| compound | symmetry | theory | result |
|---|---|---|---|
| Ga2BiSbS8 | Cmmm, orthorhombic | r2SCAN | volume of the unit cell 539.0 Å³; number of atoms in the cell 24; volume per atom 22.46 Å³ |
| Mn5SiB2 | I4/mcm, tetragonal | PBE | volume of the unit cell 317.1 Å³; number of atoms in the cell 32 |
| NaMnAs | P4/nmm | LDA | volume of the unit cell (6 atoms) 109.2 Å³; volume per atom 18.20 Å³ |
| tantalum pentoxide | Cmmm, orthorhombic | SevenNet-l3i5 (machine-learned potential) | volume of the unit cell 198.1 Å³; number of atoms in the cell 14 |
| CoRh2O4 | Fd-3m | r2SCAN | volume of the unit cell 614.9 Å³; number of atoms in the cell 56 |
| RbBiSeTe | R3m, rhombohedral | r2SCAN | volume of the unit cell (hexagonal axes, 12 atoms) 427.4 Å³ |
| Nb4WCN4 | P-6m2, hexagonal | rSCAN | volume of the unit cell (Z = 1) 109.5 Å³; volume per atom 10.95 Å³ |
| Cd2HgSTe2 | Cm, monoclinic | Stillinger-Weber (force field) | volume of the unit cell (Z = 2) 367.3 Å³; volume per atom 30.60 Å³ |